Computed values

According to PET-OMAD-S (machine-learned potential), ScInGa2N4 (R-3m) (-1.2% biaxial strain in the (0001) plane) has an energy relative to the unstrained cell of 4.781 meV/atom and a mean in-plane stress, positive in tension of -6.129 GPa. According to rev-vdW-DF2, CuBi (Pmma) (+2% biaxial strain in the (001) plane, other dimensions held) has an energy relative to the unstrained cell of 7.803 meV/atom and a mean in-plane stress, positive in tension of 2.923 GPa. At the SevenNet-l3i5 (machine-learned potential) level, Hf8Ni4As3P (Cm) (+1.5% biaxial strain in the (001) plane, other dimensions held) shows an energy relative to the unstrained cell of 7.886 meV/atom and a mean in-plane stress, positive in tension of 4.744 GPa. At the GFN1-xTB (tight binding) level, GaAlP2 (R-3m) (+2% biaxial strain in the (0001) plane) shows an energy relative to the unstrained cell of 5.433 meV/atom and a mean in-plane stress, positive in tension of 1.649 GPa. According to r2SCAN, Cu6SnWSe4S4 (Imm2) (+2.4% biaxial strain in the (010) plane) has an energy relative to the unstrained cell of 7.316 meV/atom and a mean in-plane stress, positive in tension of 2.284 GPa. At the PET-OMAD-S+D3(BJ) (machine-learned potential) level, BiAs7S12 (Pm) (+1.6% biaxial strain in the (010) plane, other dimensions held) shows an energy relative to the unstrained cell of 2.331 meV/atom and a mean in-plane stress, positive in tension of 1.101 GPa.